crystal  space group  functional  result
Ba  Im-3m  PET-OMAD-S (machine-learned potential)  volume of the conventional unit cell 116.5 Å³; number of atoms in the cell 2
Ba1 O4 Pb3  I4mm  r2SCAN meta-GGA  unit-cell volume (16 atoms) 342.1 Å³; volume per atom 21.38 Å³
rock-salt InN  Fm-3m  DFT-LDA  unit-cell volume 98.14 Å³; number of formula units Z 4
UCu2Si2  I4/mmm  DFT (PBEsol)  cell volume 151.2 Å³; number of formula units Z 2
Li5 Sc4 Zr1  P4/mmm  DFT (PBEsol)  unit-cell volume (Z = 1) 200.4 Å³
V2Si3C3H2S4  P3m1  r2SCAN meta-GGA  cell volume V 193.3 Å³; number of formula units Z 1
Ga7 Pt4  Fd-3m  r2SCAN meta-GGA  cell volume V 1632 Å³; number of atoms in the cell 88
ScB2C2  Pbam  r2SCAN meta-GGA  unit cell volume (Z = 4) 184.6 Å³
SmErO3  Pnma  r2SCAN+rVV10  conventional cell volume 281.8 Å³; number of atoms in the cell 20; volume per atom 14.09 Å³
Al1 Br4 Cu1  C2/m  MACE-MPA-0+D3(BJ) (machine-learned potential)  unit cell volume (Z = 2) 295.8 Å³
Mg2 S1 Te1  R3m  PET-OMat-S (machine-learned potential)  volume of the conventional unit cell (hexagonal axes, 12 atoms) 340.7 Å³; volume per atom 28.39 Å³
Ga3B3AsSb5  Cm  PET-OMat-S (machine-learned potential)  unit cell volume 550.4 Å³; number of atoms in the cell 24
Al3 As2 P1  I-4m2  PBE+D3(BJ)  cell volume V 263.3 Å³; number of atoms in the cell 12
Hf3 S4 Se4 Ti1  Pm  HSE06+D3  volume of the unit cell 280.3 Å³; number of atoms in the cell 12
In4GaAs5  Imm2  HISS+SOC  unit cell volume 534.0 Å³; number of formula units Z 2
Ca2 O8 Se1 W1  I-4  PET-OMAD-S (machine-learned potential)  volume of the unit cell (24 atoms) 301.2 Å³; volume per atom 12.55 Å³
Ba1 Ni2 Si1  Pmmn  r2SCAN+rVV10  unit cell volume (Z = 2) 155.7 Å³
Cr2 Mn2 Se6 V1  R-3  r2SCAN meta-GGA  cell volume V (hexagonal axes, 33 atoms) 655.1 Å³
B2 Mn1  P6/mmm  MACE-MPA-0 (machine-learned potential)  conventional cell volume (Z = 1) 21.43 Å³
S1 Sr3 Te2  P-3m1  DFT (PBEsol)  unit cell volume 195.8 Å³; number of formula units Z 1; volume per atom 32.63 Å³
LiGa2  P6/mmm  DFT (PBE)  unit cell volume 52.51 Å³; number of atoms in the cell 3
Al1 Cu2 Ti3  P4/mmm  r2SCAN meta-GGA  unit cell volume 88.29 Å³; number of formula units Z 1
Au1 Rb1  Pm-3m  DFT (PBE)  cell volume V 73.88 Å³; number of formula units Z 1
O7 Se1 Zr5  R3m  DFT (PBEsol)  unit cell volume (hexagonal axes) 539.8 Å³; number of formula units Z 3